Q: What does r²SCAN+rVV10 give for K5SbH3I (Pmc21)?
A: The volume of the unit cell is 594.6 Å³ and the number of formula units Z is 2.

Q: What does DFT-r2SCAN give for AgMg2AlTe4 (No. 121)?
A: The cell volume is 516.2 Å³, the number of formula units Z is 2 and the volume per atom is 32.26 Å³.

Task: estimate the r²SCAN+rVV10 result for Li2P2Se6 (C2/m).
Answer: unit-cell volume 492.8 Å³, number of atoms in the cell 20 and volume per atom 24.64 Å³

Q: What does DFT-r2SCAN give for Sr2AgTcO6 (No. 14)?
A: The cell volume V (Z = 2) is 275.2 Å³.

Task: estimate the DFT-PBE result for CsIr2AsP (No. 107).
Answer: unit cell volume 237.9 Å³ and number of atoms in the cell 10

Task: estimate the PET-OMat-S+D3(BJ) (machine-learned potential) result for TiSn3O8 (C222).
Answer: cell volume V 322.1 Å³ and number of formula units Z 2

Task: estimate the r²SCAN+rVV10 result for SrCaNi (P21/m).
Answer: cell volume (Z = 2) 191.9 Å³

Task: estimate the r²SCAN+rVV10 result for C9H11ClFNPd (No. 2).
Answer: cell volume 468.0 Å³ and number of atoms in the cell 48